Computed values

Ag2 Cu1 P1 Se4 [I$\bar{4}$]
functional: r2SCAN
electric field gradient (EFG) V$_{zz}$ at selenium nuclei: 43.3 ×10²¹ V/m²
electric field gradient asymmetry η at the selenium nucleus: 0.06

Bi3 Rh1 Te1 [P2$_1$/m]
functional: r²SCAN+rVV10
electric field gradient (EFG) V$_{zz}$ at rhodium nuclei: -2.42 ×10²¹ V/m²
electric field gradient asymmetry η at the rhodium nucleus: 0.88
electric field gradient (EFG) V$_{zz}$ at tellurium nuclei: -39.4 ×10²¹ V/m²
electric field gradient asymmetry η at the tellurium nucleus: 0.60

C1 Ta1 W1 [P3m1]
functional: r2SCAN
electric field gradient (EFG) V$_{zz}$ at tantalum nuclei: -6.65 ×10²¹ V/m²
electric field gradient asymmetry η at the tantalum nucleus: 0.00
absolute value of eQV_zz/h at the tantalum nucleus: 510 MHz
highest Ta NQR frequency: 109 MHz
electric field gradient (EFG) V$_{zz}$ at tungsten nuclei: -17.2 ×10²¹ V/m²
electric field gradient asymmetry η at the tungsten nucleus: 0.00

N1 Sn1 V3 [Cmcm]
functional: r2SCAN
electric field gradient (EFG) V$_{zz}$ at tin nuclei: 19.0 ×10²¹ V/m²
electric field gradient asymmetry η at the tin nucleus: 0.22
electric field gradient (EFG) V$_{zz}$ at nitrogen nuclei: -0.62 ×10²¹ V/m²
electric field gradient asymmetry η at the nitrogen nucleus: 0.18
absolute value of eQV_zz/h at the nitrogen nucleus: 0.304 MHz
highest N NQR frequency: 0.242 MHz

YZrNi2P2 [P63/mmc]
functional: r2SCAN
electric field gradient (EFG) V$_{zz}$ at nickel nuclei: 1.98 ×10²¹ V/m²
electric field gradient asymmetry η at the nickel nucleus: 0.00
absolute value of eQV_zz/h at the nickel nucleus: 7.77 MHz
highest Ni NQR frequency: 3.89 MHz
electric field gradient (EFG) V$_{zz}$ at phosphorus nuclei: -0.79 ×10²¹ V/m²
electric field gradient asymmetry η at the phosphorus nucleus: 0.00

Cu1 Mn1 Sb2 [Amm2]
functional: r2SCAN
electric field gradient (EFG) V$_{zz}$ at manganese nuclei: 1.11 ×10²¹ V/m²
electric field gradient asymmetry η at the manganese nucleus: 0.36
absolute value of eQV_zz/h at the manganese nucleus: 8.83 MHz
highest Mn NQR frequency: 2.58 MHz
electric field gradient (EFG) V$_{zz}$ at copper nuclei: -1.07 ×10²¹ V/m²
electric field gradient asymmetry η at the copper nucleus: 0.72

BaAgZrF7 [Pnma]
functional: r2SCAN
electric field gradient (EFG) V$_{zz}$ at silver nuclei: -2.01 ×10²¹ V/m²
electric field gradient asymmetry η at the silver nucleus: 0.27
electric field gradient (EFG) V$_{zz}$ at barium nuclei: -4.44 ×10²¹ V/m²
electric field gradient asymmetry η at the barium nucleus: 0.41
absolute value of eQV_zz/h at the barium nucleus: 25.3 MHz
highest Ba NQR frequency: 13.0 MHz

Li3Ca2NbO6 [C2/m]
functional: r2SCAN
electric field gradient (EFG) V$_{zz}$ at calcium nuclei: 2.27 ×10²¹ V/m²
electric field gradient asymmetry η at the calcium nucleus: 0.16
absolute value of eQV_zz/h at the calcium nucleus: 2.24 MHz
highest Ca NQR frequency: 0.478 MHz
electric field gradient (EFG) V$_{zz}$ at niobium nuclei: 1.89 ×10²¹ V/m²
electric field gradient asymmetry η at the niobium nucleus: 0.61